Computed values

Compound & Symmetry & System & Method & Remark & Result \\
\hline
amorphous Ta1O1.52N0.65 on 4H-SiC & - & - & r²SCAN & a learned potential made the glass & dielectric layer mass density 7.720 g/cc; relative permittivity of the insulating film at optical frequencies 5.346 \\
InY2LaO & P4/mmm, no. 123 & neutral interstitial O, 30-atom cell, from the pure elements & r2SCAN+rVV10 & - & formation energy -4.72 eV \\